DFT results

r2SCAN gives GdPtP (P-6m2, hexagonal) an energy above hull (E_hull) of 0.0 meV per atom, a cohesive energy (E_coh) of 5.85 eV atom⁻¹, a DOS(E_F) of 0.28 per eV per atom, a bare linear specific-heat coefficient γ_b of 1.98 mJ/(mol K²), a ρ_calc of 10.92 g/cm3 and a formation energy with SOC of -1.470 eV atom⁻¹.
r2SCAN predicts that Ba3SrGa3 (P6_3/mmc, hexagonal) has an energy above hull (E_hull) of 17 meV per atom, a cohesive energy (E_coh) of 2.76 eV atom⁻¹, a DOS(E_F) of 0.55 per eV per atom, a bare linear specific-heat coefficient γ_b of 9.10 mJ/(mol K²) and a ρ_calc of 4.84 g/cm3.